{"formula": "Al3Cu", "sg": "I4/mmm", "xc": "PET-OMat-S (machine-learned potential)", "cell volume V (Z = 2) [Å³]": 120.6, "volume per atom [Å³]": 15.08}
{"formula": "Cs2CaTe2", "sg": "Ibam", "xc": "r²SCAN+rVV10", "unit cell volume (20 atoms) [Å³]": 981.6}
{"formula": "BaPb3", "sg": "R-3m", "xc": "optB88-vdW", "volume of the unit cell (hexagonal axes) [Å³]": 1321, "number of formula units Z": 9, "volume per atom [Å³]": 36.70}
{"formula": "Ba5Ga5Pb", "sg": "P-6m2", "xc": "DFT-r2SCAN", "volume of the unit cell [Å³]": 345.1, "number of formula units Z": 1, "volume per atom [Å³]": 31.37}
{"formula": "W3Ru2Si10", "sg": "C2/m", "xc": "PET-OMat-S (machine-learned potential)", "volume of the conventional unit cell [Å³]": 406.6, "number of formula units Z": 2}
{"formula": "In3GaSb4Se4", "sg": "Cm", "xc": "r²SCAN+D3(BJ)", "volume of the conventional unit cell [Å³]": 779.1, "number of atoms in the cell": 24, "volume per atom [Å³]": 32.46}
{"formula": "CuPt-ordered Ga2AsP", "sg": "R3m", "xc": "optB86b-vdW", "unit cell volume (hexagonal axes) [Å³]": 261.8, "number of atoms in the cell": 12}
{"formula": "Cu5AgBe3B", "sg": "P4mm", "xc": "DFT-r2SCAN", "cell volume V (Z = 1) [Å³]": 103.5}
{"formula": "Ag5In3Sb4", "sg": "Pmm2", "xc": "PET-OMat-S (machine-learned potential)", "unit cell volume (12 atoms) [Å³]": 295.4}
{"formula": "BiMo2O7(O3)", "sg": "P21/m", "xc": "r²SCAN+rVV10", "volume of the unit cell (Z = 2) [Å³]": 365.3}
{"formula": "Ba3Ti3O6(BO3)2", "sg": "P-62m", "xc": "DFT-r2SCAN", "cell volume V [Å³]": 255.8, "number of atoms in the cell": 20}
{"formula": "Pd5In", "sg": "P-62m", "xc": "r²SCAN+rVV10", "unit cell volume [Å³]": 92.36, "number of atoms in the cell": 6}
{"formula": "NdAuCd", "sg": "P63/mmc", "xc": "DFT-PBEsol", "volume of the unit cell (Z = 2) [Å³]": 135.3}
{"formula": "PbSnCdSe3", "sg": "I4mm", "xc": "HSEsol", "unit cell volume (12 atoms) [Å³]": 311.3, "volume per atom [Å³]": 25.94}
{"formula": "Co4ZrNbGe4", "sg": "Cmmm", "xc": "DFT-r2SCAN", "unit cell volume [Å³]": 280.4, "number of formula units Z": 2}
{"formula": "NaBiW2Se8", "sg": "C2/m", "xc": "DFT-r2SCAN", "cell volume (Z = 4) [Å³]": 1284, "volume per atom [Å³]": 26.76}
{"formula": "Al4AsS3", "sg": "I4/mmm", "xc": "DFT-HSE06", "unit cell volume (Z = 2) [Å³]": 275.2}
{"formula": "Ta5TiN3", "sg": "Cm", "xc": "DFT-r2SCAN", "unit cell volume (Z = 2) [Å³]": 236.4}
{"formula": "TaPt3", "sg": "Pmmn", "xc": "PET-OMat-S (machine-learned potential)", "cell volume (8 atoms) [Å³]": 127.0}
{"formula": "Rh3Al5", "sg": "Fmm2", "xc": "PET-OMAD-S (machine-learned potential)", "volume of the conventional unit cell [Å³]": 453.3, "number of formula units Z": 4, "volume per atom [Å³]": 14.17}
{"formula": "ZrTi3As4", "sg": "P3m1", "xc": "DFT-r2SCAN", "cell volume (8 atoms) [Å³]": 144.6, "volume per atom [Å³]": 18.08}
{"formula": "SnTeSe", "sg": "Pmn21", "xc": "SG4", "unit cell volume (6 atoms) [Å³]": 175.8}
{"formula": "Cd5Hg2S6Se", "sg": "Imm2", "xc": "DFT-r2SCAN", "volume of the conventional unit cell (28 atoms) [Å³]": 729.2}
{"formula": "α-AgGaO2", "xc": "PBE+D3", "unit-cell volume (hexagonal axes, 12 atoms) [Å³]": 146.0}